Simulation summary

cubic ErPdSb (erbium palladium antimonide) (#216); PET-OMat-S (machine-learned potential); unit cell volume 282.5 Å³; number of formula units Z 4
orthorhombic Mg2SbN3 (#63); r2SCAN+rVV10; unit-cell volume (24 atoms) 296.9 Å³; volume per atom 12.37 Å³
tetragonal intermetallic V2RuFe (#123); MACE-MPA-0 (machine-learned potential); unit cell volume 51.32 Å³; number of formula units Z 1
Pt5SnSi (P4/mmm); DFT (r2SCAN); unit cell volume (Z = 1) 112.6 Å³
monoclinic ZrO(NO3)2 (#11); r2SCAN+rVV10; unit-cell volume 261.2 Å³; number of formula units Z 2; volume per atom 13.06 Å³
cubic intermetallic ScZrFe4 (#216); DFT (r2SCAN); unit cell volume 353.5 Å³; number of atoms in the cell 24; volume per atom 14.73 Å³
SrNbAsO2 (P4/mmm); DFT (r2SCAN); volume of the unit cell (5 atoms) 86.86 Å³
monoclinic intermetallic Mn2Fe3 (#12); DFT (r2SCAN); volume of the unit cell 112.0 Å³; number of atoms in the cell 10
trigonal intermetallic MgLaNi2Zn2 (#164); DFT (PBEsol); unit cell volume (Z = 1) 103.1 Å³
In2Ga2P3As (Cmm2); DFT (PBE); unit cell volume 388.1 Å³; number of formula units Z 2
monoclinic Cs2Cu3SbF11 (#6); r2SCAN+U; volume of the conventional unit cell (34 atoms) 567.1 Å³; volume per atom 16.68 Å³
layered hexagonal AlN; r2SCAN+D3(BJ); unit cell volume (Z = 2) 38.44 Å³
orthorhombic Ga5PAs2Sb2 (#44); PET-OMat-S (machine-learned potential); unit cell volume 510.3 Å³; number of atoms in the cell 20
orthorhombic Cd2Hg3Se2Te3 (#44); Stillinger-Weber (force field); unit cell volume 627.0 Å³; number of atoms in the cell 20
orthorhombic Fe3O4 (iron oxide) (#74); r2SCAN+U; cell volume 300.7 Å³; number of formula units Z 4
tetragonal intermetallic SrScGa (#129); optPBE-vdW; unit cell volume 172.5 Å³; number of formula units Z 2